First-principles data

crystal	space group	functional	result
rhombohedral ordered CdAl0.5In1.5S4	R-3m	PBEsol	static permittivity 13.1
Li5Sn2	R-3m	r2SCAN	percent change of axes for 1 percent of volume (a) 0.35; percent change of axes for 1 percent of volume (c) 0.29
Eu4As2O	I4/mmm	r2SCAN+rVV10	interband ε2 (3 eV) 8.6; interband ε2 (5 eV) 7.3
tetragonal AgBaInSn2	I-4m2	r2SCAN	mean Bader charge (Ba) 1.30 e; mean Bader charge (Ag) -0.38 e; mean Bader charge (In) 0.03 e; mean Bader charge (Sn) -0.47 e